We ran DFT-HSE06 on D022 VAl3 (space group I4/mmm) (+2.25% shear strain between [100] and [001]) and found that its lowest q = 0 optical phonon frequency ν<sub>opt</sub> (minus sign if imaginary) is 226.5 cm⁻¹.

When AsLiNiO<sub>4</sub> (space group Pnma, orthorhombic) is calculated with r2SCAN+U, the average spin moment per Ni atom including induced moments is 2 μ_B.